According to DFT-PBE, HfZr2N3 (P-3m1) has a unit cell volume of 71.90 Å³ and a number of atoms in the cell of 6. According to DFT-PBEsol, Cs2RbCdF6 (C2/m) has a unit cell volume of 418.5 Å³ and a number of formula units Z of 2. According to DFT-PBEsol, Pd2NiTe2 (Ibam) has a unit cell volume (20 atoms) of 359.1 Å³. At the rVV10 level, BN (P-6m2) shows a unit cell volume of 36.10 Å³ and a number of formula units Z of 2. At the DFT (r2SCAN) level, CuAuAl2Se4 (I-4) shows a unit cell volume (Z = 2) of 365.5 Å³. According to PET-OMat-S (machine-learned potential), TaSiC2 (P6_3mc) has a unit cell volume of 99.53 Å³ and a number of formula units Z of 2. According to SevenNet-l3i5 (machine-learned potential), CoPd3 (Pmmn) has a unit cell volume of 116.4 Å³, a number of atoms in the cell of 8 and a volume per atom of 14.55 Å³. At the DFT (r2SCAN) level, RbSc(SO4)2 (P-3m1) shows a unit cell volume of 191.3 Å³ and a number of atoms in the cell of 12.